HSE06 predicts that Bi<sub>2</sub>KCl<sub>7</sub> (Cmmm) has a calculated band gap of 2.7 eV. PBE predicts that tetragonal platinum monosulfide (-3% biaxial strain parallel to (001)) has a calculated band gap of 0.2 eV. When unstrained PtS (P42/mmc) is measured, the band gap is 0.64 eV (thermal gap). PBE predicts that AlB2-type molybdenum diboride (at 10 gigapascals) has a calculated band gap of 0.0 eV. When MoB2 (hexagonal, P6/mmm) at ambient pressure is measured, the band gap is 0 eV (metallic, no gap). PBE0 gives AlSb (F-43m) (+1.5% biaxial strain in the (001) plane) a calculated band gap of 2.2 eV. In experiments on unstrained AlSb (F-43m), the band gap is 1.6 eV (300 K). PBEsol predicts that AuLi<sub>3</sub> (Fm-3m) (uniaxial strain ε = -1.5% along [001]) has a calculated band gap of 0.0 eV. r²SCAN+rVV10 predicts that Cs3Sb2I9 (P-3m1) has a calculated band gap of 1.5 eV. As measured, it has a band gap of 2.04 eV (2D layered, approximate). HSE06 predicts that TaKSe<sub>2</sub> (P6<sub>3</sub>/mmc) has a calculated band gap of 1.1 eV. PBEsol predicts that L12 AuAg3 (Pm-3m) has a calculated band gap of 0.0 eV.